We ran HSE06 on a vacancy on the oxygen sublattice in ZrSiO₄ (space group I4₁/amd, No. 141) and found that its metastable (2+/+) double donor level above the valence band is 3.71 eV, its metastable (2+/+) double donor level below the conduction band is 2.74 eV, its metastable (+/0) donor level above the valence band is 3.03 eV and its metastable (+/0) donor level below the conduction band is 3.42 eV.
We ran HSE06 on a hydrogen–hydrogen defect pair (Hᵢ–Hᵢ) in β-Si₃N₄ and found that its metastable (2+/+) double donor level above the valence band is 3.84 eV, its metastable (2+/+) double donor level below the conduction band is 1.94 eV, its metastable (−/2−) double acceptor level above the valence band is 4.18 eV and its metastable (−/2−) double acceptor level below the conduction band is 1.59 eV.